Task: estimate the ensemble Monte Carlo (on r2SCAN's valleys corrected by HSE06) result for ordered Mg$_{0.5}$Cd$_{0.5}$SiAs$_{2}$ (I$\bar{4}$).
Answer: electron v$_{d}$ (100 kV/cm) 0.76 10⁷ cm/s